First-principles data

DFT-PBEsol gives PdGeTe (Pmn21) a conventional cell volume (Z = 2) of 127.6 Å³ and a volume per atom of 21.26 Å³. DFT-PBEsol predicts that BeHg₃S₄ (I-42m, #121) has a volume of the unit cell (16 atoms) of 349.6 Å³ and a volume per atom of 21.85 Å³. DFT-r2SCAN predicts that Cu₆P₂S (P-3m1, #164) has a unit cell volume (Z = 1) of 123.7 Å³ and a volume per atom of 13.74 Å³. r2SCAN+rVV10 predicts that Sc₂VTe₅ (C2/m, #12) has a cell volume V of 914.9 Å³ and a number of atoms in the cell of 32. r2SCAN+rVV10 gives Ti₂WO₇ (P2₁, #4) a volume of the unit cell (80 atoms) of 979.2 Å³ and a volume per atom of 12.24 Å³. DFT-HSE06 gives Mg₂CdZnS₄ (P1, #1) a volume of the conventional unit cell of 542.3 Å³ and a number of atoms in the cell of 24. DFT-r2SCAN predicts that Mg₂HgBN₃ (P6₃/mmc, #194) has a unit cell volume (14 atoms) of 198.4 Å³. PET-OMat-S (machine-learned potential) predicts that CrFePd₂P₂ (P-62m, #189) has a cell volume (18 atoms) of 247.7 Å³ and a volume per atom of 13.76 Å³. DFT-r2SCAN predicts that Ag2AlBS4 (I-4) has a unit cell volume of 298.3 Å³, a number of atoms in the cell of 16 and a volume per atom of 18.64 Å³. DFT-PBE gives Na₇LiCaAs (P4/nmm, #129) a unit-cell volume (20 atoms) of 645.6 Å³ and a volume per atom of 32.28 Å³. DFT-r2SCAN predicts that EuZnAsF (P4/nmm, #129) has a cell volume V of 148.7 Å³, a number of atoms in the cell of 8 and a volume per atom of 18.59 Å³. DFT-r2SCAN predicts that GaP (P6₄22, #181) has a unit cell volume of 110.2 Å³ and a number of atoms in the cell of 6. SevenNet-l3i5 (machine-learned potential) gives Na2MnCl4 (Pbam) a cell volume V (14 atoms) of 324.8 Å³ and a volume per atom of 23.20 Å³. SCAN gives W₃Ru (Pm-3m, #221) a unit cell volume of 59.96 Å³ and a number of formula units Z of 1. DFT-r2SCAN predicts that Rh₅Sn (Cmmm, #65) has a conventional cell volume of 175.6 Å³ and a number of formula units Z of 2. PET-MAD-S 1.6 (machine-learned potential) gives CsLuSeTe (R3m, #160) a unit-cell volume (hexagonal axes) of 413.8 Å³, a number of formula units Z of 3 and a volume per atom of 34.48 Å³. SevenNet-l3i5+D3(BJ) (machine-learned potential) gives HfSiO₄ (P-4m2, #115) a unit cell volume of 60.42 Å³ and a number of atoms in the cell of 6. PET-MAD-S 1.6 (machine-learned potential) gives AgAu₁₁In₂Sn₂ (I4/mmm, #139) a unit-cell volume (32 atoms) of 603.4 Å³. DFT-PBEsol gives LuCo₂BGe (I4mm, #107) a unit-cell volume of 125.3 Å³ and a number of formula units Z of 2. DFT-r2SCAN gives CaPdIn6 (P4/mmm) a unit-cell volume of 203.0 Å³ and a number of formula units Z of 1. DFT-r2SCAN predicts that Mg₂Sb (Fm-3m, #225) has a conventional cell volume (12 atoms) of 323.5 Å³. DFT-PBE gives InAsS2 (P-6m2) a unit cell volume of 96.80 Å³, a number of formula units Z of 1 and a volume per atom of 24.20 Å³. r2SCAN+rVV10 gives Li6MgTe4 (P42/nmc) a unit-cell volume of 551.8 Å³ and a number of atoms in the cell of 22. PBEsol+D3(BJ) predicts that NaLiGeF₆ (P312, #149) has a unit cell volume (9 atoms) of 106.9 Å³ and a volume per atom of 11.88 Å³. DFT-r2SCAN predicts that Mg2CoRh9 (P4/mmm) has a unit-cell volume (Z = 1) of 166.4 Å³. DFT-HSE06 gives SrMgInZn (R3m, #160) a unit-cell volume (hexagonal axes, Z = 3) of 338.7 Å³ and a volume per atom of 28.22 Å³. DFT-r2SCAN predicts that La₃Bi₂Sb (P-3m1, #164) has a unit cell volume of 218.5 Å³, a number of atoms in the cell of 6 and a volume per atom of 36.41 Å³. DFT-PBEsol predicts that La₂NiSi₆ (Amm2, #38) has a volume of the conventional unit cell (18 atoms) of 342.1 Å³. vdW-DF3-opt1 gives CuGa₃Sb₂Se₂ (P-4m2, #115) a conventional cell volume of 201.2 Å³ and a number of formula units Z of 1. DFT-PBEsol predicts that NaSbTe₂ (R-3m, #166) has a conventional cell volume (hexagonal axes, 12 atoms) of 370.5 Å³. r2SCAN+U gives Mg3Ni4O8 (C2/m) a unit cell volume (30 atoms) of 288.3 Å³ and a volume per atom of 9.610 Å³. DFT-HSE06 predicts that Ti3Ir2NiSi3 (P-62m) has a conventional cell volume of 123.2 Å³ and a number of formula units Z of 1.